DFT results

Calculations on Bi5SbNi6 [R32, No. 155] with DFT (PBEsol) yield a volume of the conventional unit cell (hexagonal axes, 36 atoms) of 666.8 Å³ and a volume per atom of 18.52 Å³.
With r2SCAN meta-GGA, we obtain for MgNiS4 [P21/c, No. 14] a volume of the conventional unit cell (Z = 2) of 209.9 Å³.
With r2SCAN meta-GGA, we obtain for Sc5CoAl4 [P4/mmm, No. 123] a volume of the conventional unit cell of 185.4 Å³, a number of formula units Z of 1 and a volume per atom of 18.54 Å³.
With PBEsol+D3, we obtain for LiSb3O4Cl2 [Amm2] a volume of the conventional unit cell (Z = 2) of 321.1 Å³.
With r2SCAN meta-GGA, we obtain for KNaH2SeS [Pm, No. 6] a volume of the conventional unit cell of 134.9 Å³, a number of atoms in the cell of 6 and a volume per atom of 22.48 Å³.
Calculations on TiNiB [P-3m1, No. 164] with r2SCAN meta-GGA yield a volume of the conventional unit cell (Z = 2) of 66.08 Å³.
Calculations on CaSc2Te2Se2 [P2/m] with DFT (PBEsol) yield a volume of the conventional unit cell of 192.4 Å³ and a number of atoms in the cell of 7.
Calculations on Ta3W4 [I4/mmm, No. 139] with DFT (PBEsol) yield a volume of the conventional unit cell (Z = 2) of 229.4 Å³ and a volume per atom of 16.39 Å³.
With r²SCAN+SOC, we obtain for BaCd2AgSi [I4mm, No. 107] a volume of the conventional unit cell (10 atoms) of 247.6 Å³.
With AM05, we obtain for ThRu2Pb2 [I4/mmm] a volume of the conventional unit cell (10 atoms) of 221.3 Å³.
With DFT (PBEsol), we obtain for La2Pd4Pt2Si [C2/m, No. 12] a volume of the conventional unit cell of 327.4 Å³ and a number of atoms in the cell of 18.
With r2SCAN meta-GGA, we obtain for Zr8Bi [Cmcm, No. 63] a volume of the conventional unit cell (Z = 4) of 844.6 Å³.
Calculations on CaF2-type nickel disilicide with vdW-DF-C09 yield a volume of the conventional unit cell (Z = 4) of 160.3 Å³.
Calculations on LaCuS2 [P-421m] with r2SCAN meta-GGA yield a volume of the conventional unit cell of 186.2 Å³ and a number of atoms in the cell of 8.
Calculations on Na2Ge2Se5 [Cmcm, No. 63] with DFT (PBEsol) yield a volume of the conventional unit cell (72 atoms) of 1956 Å³.
Calculations on rock salt titanium monocarbide with DFT (PBE) yield a volume of the conventional unit cell (Z = 4) of 81.45 Å³.
With r2SCAN meta-GGA, we obtain for BeCd2O3 [Imm2, No. 44] a volume of the conventional unit cell (12 atoms) of 148.1 Å³.
Calculations on LaAg(IO3)4 [Cc, No. 9] with r²SCAN+rVV10 yield a volume of the conventional unit cell (Z = 8) of 2285 Å³ and a volume per atom of 15.87 Å³.
With r2SCAN meta-GGA, we obtain for Mg3SbN [Pm-3m, No. 221] a volume of the conventional unit cell of 81.95 Å³ and a number of formula units Z of 1.
With DFT (PBE), we obtain for ZrTaVSi6 [P2, No. 3] a volume of the conventional unit cell (Z = 1) of 132.5 Å³ and a volume per atom of 14.72 Å³.
Calculations on SbTaO4 [Cmmm, No. 65] with DFT (PBEsol) yield a volume of the conventional unit cell (12 atoms) of 160.9 Å³.
Calculations on La3Ni2Ga [P21/c] with r2SCAN meta-GGA yield a volume of the conventional unit cell (24 atoms) of 598.8 Å³.
With r2SCAN meta-GGA, we obtain for Na2LaGe4 [Immm, No. 71] a volume of the conventional unit cell of 337.3 Å³ and a number of formula units Z of 2.
Calculations on Ge3C [P3m1] with r2SCAN meta-GGA yield a volume of the conventional unit cell (4 atoms) of 68.45 Å³.